{"compound": "Co2PdPt5", "space_group": "I4/mmm", "system": "under uniaxial strain of +2.4% in the [001] direction", "method": "DFT-r2SCAN", "frequency of the lowest Γ-point optical mode (negative values denote imaginary frequencies) [cm^-1]": 59.31}
{"compound": "Li3VSe2Te2", "space_group": "Cmm2", "method": "DFT-PBEsol", "frequency of the lowest Γ-point optical mode (negative values denote imaginary frequencies) [cm^-1]": 23.00}
{"compound": "chalcopyrite CuAlSe2", "space_group": "I-42d", "measured": "electronic permittivity = 6.3 (298 K, from refractive index squared), refractive index = 2.6 (chalcopyrite)", "method": "DFT-r2SCAN", "frequency of the lowest Γ-point optical mode (negative values denote imaginary frequencies) [cm^-1]": 64.55, "average ε_∞": 6.955, "polarization-averaged long-wavelength refractive index": 2.637}
{"compound": "ordered In0.8Al0.2P0.6Sb0.4", "space_group": "Imm2", "system": "under 4 GPa pressure", "method": "DFT-HSE06", "frequency of the lowest Γ-point optical mode (negative values denote imaginary frequencies) [cm^-1]": 30.35}
{"compound": "ScRuZn5", "space_group": "P4/mmm", "method": "DFT-PBEsol", "frequency of the lowest Γ-point optical mode (negative values denote imaginary frequencies) [cm^-1]": 40.63}
{"compound": "In2Au4PBi", "space_group": "I4/mmm", "method": "DFT-HSE06", "remark": "doubtful: it relaxed to a cell whose proportions differ from the given one's by over 8%", "frequency of the lowest Γ-point optical mode (negative values denote imaginary frequencies) [cm^-1]": -61.32}
{"compound": "beta-cristobalite silica", "space_group": "I-42d", "system": "+1.5% [110]/[001] shear strain", "method": "DFT-HSE06", "frequency of the lowest Γ-point optical mode (negative values denote imaginary frequencies) [cm^-1]": 119.2}
{"compound": "KTlRuF6", "space_group": "F-43m", "method": "SevenNet-l3i5 (machine-learned potential)", "frequency of the lowest Γ-point optical mode (negative values denote imaginary frequencies) [cm^-1]": -75.94}
{"compound": "Hf4RhZn", "space_group": "P4/mmm", "system": "+2% biaxial strain in the (001) plane", "method": "DFT-PBEsol", "frequency of the lowest Γ-point optical mode (negative values denote imaginary frequencies) [cm^-1]": 59.72}
{"compound": "ScLuO3", "space_group": "R-3c", "method": "SevenNet-l3i5+D3(BJ) (machine-learned potential)", "frequency of the lowest Γ-point optical mode (negative values denote imaginary frequencies) [cm^-1]": -253.1}
{"compound": "YFeSi", "space_group": "P4/nmm", "method": "PET-OMat-S (machine-learned potential)", "frequency of the lowest Γ-point optical mode (negative values denote imaginary frequencies) [cm^-1]": 128.2}
{"compound": "Ga2SSe2", "space_group": "I41md", "method": "DFT-PBEsol", "frequency of the lowest Γ-point optical mode (negative values denote imaginary frequencies) [cm^-1]": 53.99, "average ε_∞": 5.812, "Tr(κ_L)/3 at 300 K [W m⁻¹ K⁻¹]": 2.022, "lattice contribution to the thermal conductivity normal to the c axis at 300 K [W m⁻¹ K⁻¹]": 2.152, "c-axis lattice thermal conductivity at 300 K [W m⁻¹ K⁻¹]": 1.760, "mean phonon thermal conductivity κ_ph at 300 K, excluding phonon-isotope scattering [W m⁻¹ K⁻¹]": 2.037}